Within PET-MAD-S 1.6 (machine-learned potential), Ag₂Cu (P4/nmm, tetragonal) is found to have a conventional cell volume of 92.40 Å³ and a number of atoms in the cell of 6.

Within PET-OMat-S (machine-learned potential), RuPd₂Pt₆ (Immm, orthorhombic) is found to have a conventional cell volume of 275.8 Å³ and a number of atoms in the cell of 18.

SrV2O6 (C2/m) was studied in r²SCAN+D3(BJ), where its conventional cell volume (Z = 2) equals 231.3 Å³.

Au₅Zn (P-62m, hexagonal) was studied in PET-OMat-S (machine-learned potential), where its conventional cell volume equals 105.1 Å³ and its number of formula units Z equals 1.